sulvanite-type copper tantalum telluride, temperature: 300, bands: hse06, carriers: holes, doping: 19
functional: AMSET without the carriers' screening of phonons (r²SCAN's bands fitted to HSE06's, with spin-orbit coupling)
μh (AMSET, 300 K): 625 cm2/V·s
AMSET-calculated p-type mobility at room temperature along the axis with the second-highest mobility: 625 cm2/V·s
Fröhlich scattering fraction for holes in the impurity-free crystal at room temperature: 89 %
1/τ_POP (holes, pure crystal, 300 K): 5.6 per ps
hole mobility at p = 10¹⁹ cm⁻³ and 300 K (AMSET): 209 cm2/V·s
σ (p = 10¹⁹ cm⁻³, 300 K, AMSET): 334 S/cm